Calculated properties

formula	symmetry	theory	remark	result
thallium molybdenum oxide Tl2MoO4	C2	r²SCAN	signs depend on the cell's orientation	optical-phonon contribution to the Pockels tensor element r61 -2.19 pm/V; optical-phonon contribution to the Pockels tensor element r22 1.26 pm/V; optical-phonon contribution to the Pockels tensor element r32 0.78 pm/V; optical-phonon contribution to the Pockels tensor element r43 -1.38 pm/V; optical-phonon contribution to the Pockels tensor element r12 -0.10 pm/V; optical-phonon contribution to the Pockels tensor element r63 -0.71 pm/V
copper scandium sulfide CuSc5S8	F-43m	r²SCAN	signs depend on the cell's orientation	optical-phonon contribution to the Pockels tensor element r41 0.71 pm/V
Cd2TeSe	I-42d	r²SCAN and r²SCAN+rVV10	signs depend on the cell's orientation	optical-phonon contribution to the Pockels tensor element r63 0.70 pm/V; optical-phonon contribution to the Pockels tensor element r41 0.71 pm/V
alpha-LiAlSiO4	R3	r²SCAN	signs depend on the cell's orientation	optical-phonon contribution to the Pockels tensor element r33 0.04 pm/V; optical-phonon contribution to the Pockels tensor element r22 -0.01 pm/V; optical-phonon contribution to the Pockels tensor element r51 -0.01 pm/V; optical-phonon contribution to the Pockels tensor element r11 -0.01 pm/V; optical-phonon contribution to the Pockels tensor element r13 -0.01 pm/V; optical-phonon contribution to the Pockels tensor element r41 0.00 pm/V